Q: What does r2SCAN give for orthorhombic CrGe₂ in No. 62?
A: The relative change in magnetic moment per unit volumetric strain, (dM/M)/(dV/V) is 1.96 and the bulk modulus is 77.3 GPa.

Task: estimate the PBEsol+SOC result for orthorhombic NbTe₃ in No. 63.
Answer: resistivity ρ at 300 K 57.0 uOhm cm

Q: What does r2SCAN give for monoclinic Sc₂TiS₄ in No. 12?
A: The splitting between the top valence band and the next same-spin band is 0.15 eV.

Task: estimate the r²SCAN+rVV10 result for orthorhombic Sr₂SnBi₂ in No. 36 (remark: with spin-orbit coupling).
Answer: formation energy with respect to competing phases 62 meV/atom

Task: estimate the r²SCAN+U result for Y4CuO7 in C2/m.
Answer: E_form -3.36 eV/atom

Task: estimate the r2SCAN result for monoclinic BaNbF₆ in No. 12.
Answer: principal EFG component Vzz at the Ba site 8.70 ×10²¹ V/m², EFG asymmetry (Ba) 0.55, Ba quadrupolar coupling constant CQ (absolute value) 49.7 MHz, highest nuclear quadrupole resonance frequency of barium 26.0 MHz, principal EFG component Vzz at the Nb site 12.8 ×10²¹ V/m² and EFG asymmetry (Nb) 0.61

Task: estimate the r²SCAN+rVV10 with HSE06 band edges result for Al(111) (Fm3̄m) on top of SrSb₂O₆(101̄1) (P3̄1m) (remark: this method failed a lab check: a barrier's change between two metals on one substrate).
Answer: n-SBH 0.454 eV and p-SBH 4.40 eV

Task: estimate the r2SCAN result for tetragonal Mg₂RuO₄ in No. 91.
Answer: dNN(Mg–O) 1.96 Å and dNN(Ru–O) 1.98 Å

Task: estimate the HSE06+SOC result for electron transport in orthorhombic Ba₃SnTeS₄ in No. 63.
Answer: Seebeck coefficient at 900 K and a carrier concentration of 1e+18 cm⁻³ -598 uV/K, Seebeck coefficient at 900 K and a carrier concentration of 1e+19 cm⁻³ -400 uV/K, Seebeck coefficient at 900 K and a carrier concentration of 1e+20 cm⁻³ -212 uV/K and Seebeck coefficient at 900 K and a carrier concentration of 1e+21 cm⁻³ -72 uV/K

Q: What does r2SCAN give for trigonal BaPtV₂O₈ in No. 147?
A: The E_form is -2.28 eV/atom.

Task: estimate the r²SCAN+SOC result for 3R-MoSe₂ in No. 160 (remark: The undoped crystal's own electrons and holes change the coefficient by 10 μV/K or more up to 10¹⁸ per cm³ at 900 K, and the second set's often at heavier doping and lower temperature too. Those values hang on the gap, and on giving electrons and holes the same relaxation time. r2SCAN usually makes a gap too narrow. HSE06 gives these bands a gap of 1.37 eV).
Answer: intrinsic Saa(600 K) -102 uV/K, intrinsic Saa(900 K) -36 uV/K, thermoelectric power of the undoped crystal parallel to the c axis at 600 K -294 uV/K and thermoelectric power of the undoped crystal parallel to the c axis at 900 K -194 uV/K

Q: What does r2SCAN give for orthorhombic VWP₂ in No. 26?
A: The magnetization M is 0.00 Bohr magnetons per atom.

Task: estimate the r²SCAN+SOC result for WMo3Se2S6 in P-6m2.
Answer: valence-band spin splitting 0.00 meV and spin splitting of the conduction band 3 meV

Q: What does HSE06+SOC give for monoclinic Ba₂SnSbAs in No. 11?
A: The intrinsic S at 300 K is -284 uV/K, the intrinsic S at 600 K is -182 uV/K and the intrinsic S at 900 K is -152 uV/K.

Task: estimate the r²SCAN+rVV10 result for ZrSi₂(010) (Cmcm)/Bi₄Ge₃O₁₂(100) (I4̄3d).
Answer: shortest nearest-neighbor distance across the interface 2.00 Å and dipole-induced potential shift at the interface -0.11 eV

Task: estimate the r²SCAN+rVV10 result for the (001) surface of CsSeCN in Pnma (ending in Se over Cs).
Answer: calculated forbidden gap width at the crystal surface 4.22 eV